Computed values

Compound	Space group	Case	Theory	Remark	Result
rhombohedral strontium orthovanadate	R3̄m	Br_O (2-fold site), 1 in 16	DFT (PBEsol)	-	total spin magnetic moment of the cell 1 Bohr magnetons; max. atomic spin moment m_s 0.654 Bohr magnetons
CaMoSiO5	C2/c	neutral Ca vacancy, 32-atom cell	DFT-LDA	doubtful: the moment doesn't fit the electron count, so bands are partly filled on this k-mesh	total spin magnetic moment of the cell 3.87 Bohr magnetons; max. atomic spin moment m_s 0.949 Bohr magnetons
KLa2TaO6	R3	W substituting for Ta, 1 in 4	optB86b-vdW	-	total spin magnetic moment of the cell 0.999 Bohr magnetons; max. atomic spin moment m_s 0.611 Bohr magnetons
LiPVO4F	P-1	Mo substituting for V (site 1 of 2), 25% Mo	r2SCAN+D3(BJ)-ATM	-	total spin magnetic moment of the cell 9 Bohr magnetons
tetragonal Al₄CN₂O	I4̄2m	P_C, 1 in 5	DFT (r2SCAN)	doubtful	total spin magnetic moment of the cell 0.481 Bohr magnetons; max. atomic spin moment m_s 0.005 Bohr magnetons
monoclinic HfZrTa₂Se₈	Cm	vanadium at the Ta position (site 2 of 2), 1 in 4	HSE03	-	total spin magnetic moment of the cell 2.008 Bohr magnetons; max. atomic spin moment m_s 1.899 Bohr magnetons
tetragonal In₄P₂AsSb	P4̄m2	Sn_Sb, 1 in 4	DFT (r2SCAN)	doubtful	total spin magnetic moment of the cell 0.259 Bohr magnetons; max. atomic spin moment m_s 0.059 Bohr magnetons
orthorhombic Ga₂Al₂PAs₃	Pmm2	neutral Hᵢ, 32-atom cell	DFT-LDA	doubtful: the moment doesn't fit the electron count, so bands are partly filled on this k-mesh	total spin magnetic moment of the cell 0.668 Bohr magnetons; max. atomic spin moment m_s 0.086 Bohr magnetons